DFT results

Fe2GaGeN4 (I-4) by r2SCAN -> total magnetic moment 0.85 μB/formula unit
ZrNbSe (P4/nmm) by r2SCAN -> magnetic moment 0.00 μB per formula unit
CdPuF₅ (C2/c) by r2SCAN -> total magnetization per formula unit 5.00 μ_B
AlGeSe (P-3m1) by HSE06+D3 -> net moment 0.00 μB/formula unit
CuZnO₂ (P-6m2) by PBEsol (remark: doubtful) -> magnetic moment 0.06 μB per formula unit
CaBi2ZrS6 (P2/c) by r2SCAN -> total magnetization per formula unit 0.00 μ_B
TlPbCeCl₆ (P-31c) by r2SCAN+U -> magnetic moment 1.00 μB per formula unit
Rb₂Cr₂US₆ (C2/m) by r2SCAN+rVV10 -> total spin moment 8.00 μB per formula unit
BaVNiAs₂ (I-4m2) by r2SCAN (remark: another spin order may be lower) -> net moment per formula unit 1.14 μB
ThNi₂H₂ (P6/mmm) by r2SCAN+rVV10 -> total magnetic moment 0.00 μB per formula unit
Sr2CuTeO6 (I4/m) by r2SCAN+rVV10 -> total magnetic moment 0.00 μB per formula unit
SnB₄O₇ (P-1) by r2SCAN -> total magnetic moment per formula unit 0.00 μB
Cu6InO8 (Fm-3m) by r2SCAN -> total magnetic moment 0.90 μB per formula unit
Cu₅InSi₂Se₈ (P1) by HSEsol -> total magnetic moment 0.00 μB per formula unit
LiScCoF₆ (P4₂nm) by PBE+U (remark: another spin order may be lower) -> total magnetic moment per formula unit 3.00 μB
PbSbO2Br (Cmcm) by r2SCAN+rVV10 -> net moment per formula unit 0.00 μB
CoNiZnSn (F-43m) by PBEsol+SOC -> net magnetic moment 0.54 μB/formula unit
NaCa₂OsO₆ (P2₁) by r2SCAN -> total spin moment per formula unit 1.0 μB
HfGe₅₃ (F-43m) by r2SCANh -> total magnetic moment per formula unit 0.00 μB
SnSi₇ (P-43m) by r2SCAN -> net moment 0.00 μB/formula unit
Tl₃Bi₂TiTe₆ (C2/m) by r2SCAN+rVV10 -> total magnetic moment 1.00 μB/formula unit
Ti2AuC (P63/mmc) by r2SCAN -> magnetic moment per formula unit 0.00 μB
MnB (Cmcm) by r2SCAN -> total spin moment per formula unit 2.09 μB
MgSmPd₄In₂ (R-3m) by PBEsol (remark: another spin order may be lower) -> net magnetic moment 5.63 μB/formula unit
Ba₄Sr₂Gd₂Co₄O₁₅ (Cc) by r2SCAN+U (remark: the magnetic order is undecided) -> magnetic moment per formula unit 6.00 μB
AuUTe₂ (P3m1) by PBE -> magnetic moment 3.0 μB/formula unit
FeCr2O4 (Fd-3m) by MS2 (remark: in its own antiferromagnetic order) -> magnetic moment per formula unit 0.00 μB
Sc₂AgIn (Fm-3m) by r2SCAN -> net magnetic moment 0.00 μB per formula unit
Pb₇SnTe₈ (Fm-3m) by r2SCAN+rVV10 -> total magnetic moment 0.00 μB per formula unit
LiFe₃O₆ (P-31m) by r2SCAN+U (remark: the magnetic order is undecided) -> total spin moment per formula unit 0.00 μB
PtCo3Al4 (Im-3m) by HISS (remark: another spin order may be lower) -> net magnetic moment 3.69 μB per formula unit
ZrF2 (P63/mmc) by r2SCAN+rVV10 -> total magnetic moment 0.00 μB per formula unit